Simulation summary

## CaAg6F8 in #148, hole carriers
HSE06+SOC results
remark: The holes are so heavy that they may hop rather than move in bands, which the calculation assumes
thermopower at 900 K for a doping level of 1e+18 cm⁻³: 865 μV K⁻¹
thermopower at 900 K for a doping level of 1e+19 cm⁻³: 666 μV K⁻¹
thermopower at 900 K for a doping level of 1e+20 cm⁻³: 468 μV K⁻¹
thermopower at 900 K for a doping level of 1e+21 cm⁻³: 269 μV K⁻¹

## Sn2Ge3Si3 in #38
SOGGA11-X results
calculated maximum gap around the Fermi energy: 1.831 eV
calculated energy gap between occupied and unoccupied states: 1.831 eV